{"compound": "ThCr2Si2-type Ba-122", "method": "PBEsol", "DOS near EF (about ±0.2 eV) [states/eV per atom]": 0.681}
{"compound": "tetragonal TiRuRhSb", "space_group": "I-4m2", "method": "r²SCAN", "Ti 3d PDOS at EF (states/eV/Ti atom)": 0.29, "Ru 4d PDOS at EF (states/eV/Ru atom)": 0.16, "Rh 4d PDOS at EF (states/eV/Rh atom)": 0.17, "Sb 5s PDOS at EF (states/eV/Sb atom)": 0.003, "Sb 5p PDOS at EF (states/eV/Sb atom)": 0.095}
{"compound": "cubic CaPb3", "space_group": "Pm-3m", "system": "hole carriers", "method": "r²SCAN+SOC", "remark": "The undoped crystal's own electrons and holes change the coefficient by 10 μV/K or more up to 10²⁰ per cm³ at 300 K, up to 10²¹ at 600 K and up to 10²¹ at 900 K, and the second set's often at heavier doping and lower temperature too. Those values, of which some even have their sign reversed, hang on the overlap, and on giving electrons and holes the same relaxation time. r2SCAN can close a real gap. HSE06 gives these bands no gap", "thermoelectric power at 900 K and a carrier density of 1e+18 cm⁻³ [μV/K]": -23, "thermoelectric power at 900 K and a carrier density of 1e+19 cm⁻³ [μV/K]": -22, "thermoelectric power at 900 K and a carrier density of 1e+20 cm⁻³ [μV/K]": -19, "thermoelectric power at 900 K and a carrier density of 1e+21 cm⁻³ [μV/K]": 14}
{"compound": "rhombohedral Rb3Y3PuO8", "space_group": "R-3m", "method": "r²SCAN", "electron effective mass [m_0]": 7.50}
{"compound": "orthorhombic Au4AgIn", "space_group": "Cmmm", "method": "r²SCAN", "DOS near EF (about ±0.2 eV) [states/eV per atom]": 0.287}
{"compound": "NaBr(100)/GaAs(100) heterostructure, lattice match 2", "method": "r²SCAN+rVV10 with HSE06 band edges", "band offset VBM(film) − VBM(substrate) [eV]": -2.70, "band offset CBM(film) − CBM(substrate) [eV]": 1.33}
{"compound": "amorphous Si–Ca–O–N (33.8 at.% Si, 10.1 at.% Ca, 12.9 at.% O and 43.2 at.% N)", "method": "r²SCAN with HSE06's shift", "remark": "a learned potential made the glass", "calculated optical band gap (Tauc) [eV]": 4.833, "refractive index (633 nm)": 1.946}
{"compound": "rhombohedral CaLaAsTe", "space_group": "R3m", "method": "r²SCAN+rVV10", "average frequency weighted by the Ca partial VDOS [cm^-1]": 162, "average frequency weighted by the La partial VDOS [cm^-1]": 108, "average frequency weighted by the As partial VDOS [cm^-1]": 141, "average frequency weighted by the Te partial VDOS [cm^-1]": 96}
{"compound": "monoclinic Sc6C2PSe3", "space_group": "C2/m", "method": "r²SCAN", "interband part of Im ε(ω) at a photon energy of 0.5 eV": 2.7, "interband part of Im ε(ω) at a photon energy of 0.75 eV": 0.73, "interband part of Im ε(ω) at a photon energy of 1 eV": 0.51, "interband part of Im ε(ω) at a photon energy of 1.25 eV": 0.60, "interband part of Im ε(ω) at a photon energy of 1.5 eV": 1.0, "interband part of Im ε(ω) at a photon energy of 2 eV": 8.5}
{"compound": "SrAg2GaGe", "space_group": "Imm2", "method": "r²SCAN", "E_form [eV/atom]": -0.34}
{"compound": "AlH3", "space_group": "R-3c", "system": "at 300 K", "method": "r²SCAN", "frequency at which the normalised accumulated lattice thermal conductivity reaches 50% [cm^-1]": 170, "frequency at which the normalised accumulated lattice thermal conductivity reaches 90% [cm^-1]": 272}
{"compound": "monoclinic CrPd6Au3", "space_group": "P2_1/m", "method": "r²SCAN", "Cr-projected spin moment magnitude from a calculation with spin-orbit coupling [Bohr magnetons]": 3.30}